| Compound | Symmetry | System | Theory | Result |
|---|---|---|---|---|
| C$_{4}$H$_{6}$ | C2/m | -2.25% biaxial strain in the (001) plane | rVV10 | volume 8.7 Å3/atom |
| Ba$_{3}$Cr$_{2}$WO$_{9}$ | P6$_{3}$/mmc | - | r2SCAN+U | one-dimensional rms displacement of Ba atoms at 298 K 0.075 Å; one-dimensional rms displacement of Cr atoms at 298 K 0.057 Å; one-dimensional rms displacement of W atoms at 298 K 0.050 Å; one-dimensional rms displacement of O atoms at 298 K 0.078 Å |